Calculated properties

* Rh4YGe2 [Pnma]: r²SCAN elastic constant C44 97.7 GPa, elastic constant C55 46.4 GPa, elastic constant C66 69.5 GPa
* HgAg2SiS4 [Pmn21], Li substituting for Hg (Li_Hg), under the most favorable growth conditions for the defect: r2SCAN with HSE06 band edges E_form (E_F at midgap) -0.08 eV
* NdCeMg4Si4 [I4/mmm], +2.25% shear, axes [110] and [001]: GGA-PBEsol calculated band gap E_g 0.0 eV
* Zr5P2Te4 [R-3m]: r2SCAN+rVV10 G 36.6 GPa, tensile modulus 91.7 GPa, Poisson's ratio ν 0.25, theoretical density 6.60 g/cc, bulk modulus 59.7 GPa, universal elastic anisotropy index 0.58